Computed values

## P4/mbm RbAlF4(100) on P63mc GaN(10-10)
r2SCAN+rVV10 results
ideal work of separation (W_sep): 0.90 J/m^2
shortest interatomic distance across the interface: 1.86 Å
dipole-induced potential shift at the interface: -0.22 eV

## anti-CdI2-structured Ta2C(0001) with an Au(111) overlayer
r2SCAN+rVV10 results
separation work: 4.22 J/m^2
contact angle: 0 degrees
interface spacing: 2.18 Å

## R-3c LaCuO3(10-14) on P6/mmm LaGa2(0001)
r2SCAN+rVV10 results
ideal work of separation (W_sep): 5.87 J/m^2
shortest interatomic distance across the interface: 2.25 Å
work function of LaCuO3 minus that of LaGa2: 2.47 eV

## triclinic HfZrO4(001) [baddeleyite (001)] on t-ZrO2(001)
r2SCAN+rVV10 results
ideal work of separation (W_sep): 3.39 J/m^2
shortest interatomic distance across the interface: 2.14 Å
dipole-induced potential shift at the interface: 0.0893 eV

## cubic LiZn(100) on tetragonal ThOTe(001)
r2SCAN+rVV10 results
remark: this method failed a lab check: work of separation
ideal work of separation (W_sep): 0.75 J/m^2

## P41212 SiO2(101) on P63/mmc BN(0001)
r2SCAN+rVV10 results
ideal work of separation (W_sep): 0.93 J/m^2
shortest interatomic distance across the interface: 1.49 Å
dipole-induced potential shift at the interface: 2.39 eV

## Fm-3m Rb2Te(111) on P4/mbm KAlF4(001)
r2SCAN+rVV10 results
ideal work of separation (W_sep): 0.382 J/m^2
shortest interatomic distance across the interface: 2.75 Å
dipole-induced potential shift at the interface: 1.66 eV

## cubic Cs2TeBr6(100) on orthorhombic Bi2GeO5(100)
r2SCAN+rVV10 results
ideal work of separation (W_sep): 0.179 J/m^2
shortest interatomic distance across the interface: 2.89 Å
dipole-induced potential shift at the interface: -0.253 eV